formula & symmetry & method & result \\
\hline
Hf2BiN & R3m & DFT-PBEsol & conventional cell volume (hexagonal axes) 205.7 Å³; number of atoms in the cell 12 \\
Ga2S2Se & Cc & DFT-PBE & conventional cell volume 476.6 Å³; number of atoms in the cell 20 \\
CdPb₂SeTe₂ & I4̄m2, no. 119 & DFT-r2SCAN & cell volume V (12 atoms) 491.1 Å³ \\
Ti₂TaNbNi₂Al₁₀ & I4/mmm, no. 139 & GAM & cell volume V (32 atoms) 481.8 Å³ \\
WO3 & P4/nmm & DFT-r2SCAN & unit-cell volume 112.1 Å³; number of atoms in the cell 8 \\
BiScO3 & R3c & DFT-PBEsol & unit-cell volume (hexagonal axes, Z = 6) 404.5 Å³; volume per atom 13.48 Å³ \\
MgGaAlS₃Te & P1, no. 1 & DFT-PBEsol & unit cell volume 169.8 Å³; number of formula units Z 1 \\
titanium monosilicide & P6₃/mmc, no. 194 & DFT (LDA) & unit cell volume 63.98 Å³; number of atoms in the cell 4 \\
CaAl2Si2-type BaCd₂As₂ & - & DFT-HSE06 & unit cell volume (Z = 1) 138.5 Å³ \\
KAlTe₂ & I4/mcm, no. 140 & DFT-r2SCAN & unit cell volume 523.8 Å³; number of atoms in the cell 16 \\
TaWMo & P3m1, no. 156 & EAM (force field) & cell volume V (Z = 1) 49.31 Å³ \\
Sc12MgCo5 & Immm & DFT-r2SCAN & volume of the conventional unit cell 711.0 Å³; number of formula units Z 2 \\
TiGe & P63/mmc & TM & unit-cell volume (4 atoms) 68.26 Å³ \\
Bi₃SbS₂Te₂Se₂ & Cm, no. 8 & rev-vdW-DF2 & volume of the conventional unit cell 591.9 Å³; number of formula units Z 2; volume per atom 29.59 Å³ \\
MgHfSb & P4/nmm, no. 129 & r2SCAN-L & volume of the conventional unit cell (6 atoms) 135.5 Å³; volume per atom 22.58 Å³ \\
NbZn₃ & P6̄m2, no. 187 & DFT-HSE06 & unit cell volume 63.43 Å³; number of atoms in the cell 4 \\